Computed values

- Ba2Pt3Ge5 in Ibam, (121) surface: r2SCAN surface energy per unit area 0.84 J/m^2
- monoclinic Sn₃PbO₅ in P2₁: r2SCAN rigidity modulus 25 GPa, tensile modulus 63 GPa
- CdI2-type VI2 in P-3m1, +1.5% uniaxial strain along [1-100]: HSE06+D3 volume 33.6 Å3/atom
- monoclinic TcVSe₄ in Cm: r2SCAN+rVV10 CIE L* 69, CIELAB a* -2, CIELAB b* -4, chroma in the CIE L*a*b* colour space 5
- gamma′-Ni3Al in Pm-3m: r2SCAN number of electrons in occupied 3d states per Ni atom 8.9, Ni 3d-band center vs. EF (occupied states) -2.07 eV, number of electrons in occupied 3p states per Al atom 2.4, Al 3p-band center vs. EF (occupied states) -4.37 eV
- K2BaFeO4 in I-4: r2SCAN+U shifted to the HSE06 gap ordinary index no at 589 nm (E ⊥ c) 2.02, refractive index along the c axis at 589 nm 1.76
- orthorhombic Cu₂Y₂O₅ in Pna2₁: r2SCAN elastic stiffness C44 49.6 GPa, elastic stiffness C55 70.6 GPa, elastic stiffness C66 34.3 GPa
- triclinic RbZn₂HP₂O₈ in P1̄, Znᵢ, optimal growth conditions for forming the defect: r2SCAN with HSE06 band edges (remark: further charges may be stable) defect formation energy at the valence band maximum (q = +2) -2.34 eV, defect formation energy at the valence band maximum (q = +1) 0.69 eV, defect formation energy at the valence band maximum (q = 0) 3.60 eV
- tetragonal SnPd₅Ge₂ in I4/mcm, wavelength: 1240, thickness: 10: r2SCAN b* value 12, C* (CIE L*C*h) 12, solar absorptivity of a planar surface 42 %, luminous transmittance in daylight (10 nm film) 27 %, width of the hyperbolic energy window 0.00 eV, 1240 nm reflectivity contrast between light polarizations 12 points
- monoclinic Ga₄Ag₂Ca₃ in C2/m: r2SCAN plasma frequency ωp 3.72 eV, RMS Fermi velocity 5.47 ×10⁵ m/s, ρλ 21.1 ×10⁻¹⁶ Ω m², plasma frequency along the direction where it is lowest 2.78 eV, maximum Drude plasma frequency 4.32 eV, ρλ product along the best axis 15.4 ×10⁻¹⁶ Ω m²
- hexagonal Ga₂Mo₂C in P6₃/mmc: PBEsol ΔEf -0.21 eV atom⁻¹
- Cs2WSe4 in Pnma: r2SCAN+rVV10 shifted to the HSE06 gap n (E ∥ a, λ = 589 nm) 2.62, b-axis refractive index at 589 nm 2.70, refractive index along the c axis at 589 nm 2.70